At the r2SCAN level, ordered SrCu2Ga1.5Al0.5 [P-4m2, No. 115] shows an average partial charge on strontium by Bader partitioning of 1.37 e, an average partial charge on copper by Bader partitioning of -0.74 e, an average partial charge on gallium by Bader partitioning of -0.25 e and an average partial charge on aluminum by Bader partitioning of 0.97 e.
At the r2SCAN level, Y2MnCoGe2C [Cm, No. 8] shows an average partial charge on yttrium by Bader partitioning of 1.72 e, an average partial charge on manganese by Bader partitioning of 0.46 e, an average partial charge on cobalt by Bader partitioning of -0.11 e, an average partial charge on germanium by Bader partitioning of -1.09 e and an average partial charge on carbon by Bader partitioning of -1.62 e.
According to r2SCAN+rVV10, FrPbAs [R3m, No. 160] has an average partial charge on francium by Bader partitioning of 0.68 e, an average partial charge on lead by Bader partitioning of 0.23 e and an average partial charge on arsenic by Bader partitioning of -0.91 e.
At the r2SCAN level, ordered La3Mg1.5Zn0.5 [P21/m, No. 11] shows an average partial charge on lanthanum by Bader partitioning of 0.46 e, an average partial charge on magnesium by Bader partitioning of -0.46 e and an average partial charge on zinc by Bader partitioning of -1.37 e.
According to r2SCAN, La2Ni3Ga [P63/mmc, No. 194] has an average partial charge on lanthanum by Bader partitioning of 1.43 e, an average partial charge on nickel by Bader partitioning of -0.78 e and an average partial charge on gallium by Bader partitioning of -0.53 e.
According to r2SCAN, Mo5B3 [I4/mcm] has an average partial charge on molybdenum by Bader partitioning of 0.60 e and an average partial charge on boron by Bader partitioning of -1.00 e.
According to r2SCAN+rVV10, C9H13FN6O3 [P-1] has an average partial charge on carbon by Bader partitioning of 0.87 e, an average partial charge on hydrogen by Bader partitioning of 0.36 e, an average partial charge on oxygen by Bader partitioning of -1.27 e, an average partial charge on nitrogen by Bader partitioning of -1.34 e and an average partial charge on fluorine by Bader partitioning of -0.68 e.
At the r2SCAN level, double perovskite Gd2MgIrO6 shows an average partial charge on gadolinium by Bader partitioning of 2.16 e, an average partial charge on magnesium by Bader partitioning of 1.75 e, an average partial charge on iridium by Bader partitioning of 1.69 e and an average partial charge on oxygen by Bader partitioning of -1.29 e.